SrPd₅ in P6/mmm by PET-OMAD-S (machine-learned potential) -> bulk modulus 126 GPa